- hexagonal Zr3Ti3Ge2Si in P-62m: DFT (r2SCAN) states at the Fermi level per eV per atom of its element (Zr 4d) 0.63, states at the Fermi level per eV per atom of its element (Ti 3d) 0.80, states at the Fermi level per eV per atom of its element (Ge 4s) 0.005, states at the Fermi level per eV per atom of its element (Ge 4p) 0.12, states at the Fermi level per eV per atom of its element (Si 3p) 0.034
- Zr7Sn15TaMoO48 in P1: hybrid DFT (HSE06) calculated band gap 2.40 eV
- hexagonal Sr3BiN in P63/mmc, at 300 K: r2SCAN+rVV10 lattice thermal conductivity within one 100 nm grain (a) 1.3 W/(m K), lattice thermal conductivity within one 100 nm grain (b) 1.3 W/(m K), lattice thermal conductivity within one 100 nm grain (c) 5.5 W/(m K)
- hexagonal Ti2Al in P63/mmc: hybrid DFT (HSE06) formation energy -0.35 eV/atom